Simulation summary

InSn₂Te₃ in P3̄m1
functional: r²SCAN, intrinsic part, bands filled at 300 K
SHC for spin along the spin-current direction (r2SCAN): 12 ħ/e S/cm
spin Hall conductivity (r2SCAN): 44 ħ/e S/cm